Computed values

compound & space group & functional & result \\
\hline
LaTaO$_{4}$ & Pbca & HSEsol & calculated E$_{g}$ (direct) 4.05 eV; calculated E$_{g}$ (with SOC) 4.04 eV; mass per unit volume 7.86 g/cm3; signed distance to the hull of all other phases (positive above) 20 meV per atom \\
BiMnSbO$_{6}$ & P4$_{2}$nm & r²SCAN+U & nearest-neighbour bond length d(Sb–O) 1.99 Å; nearest-neighbour bond length d(Mn–O) 2.05 Å; nearest-neighbour bond length d(Bi–O) 2.13 Å \\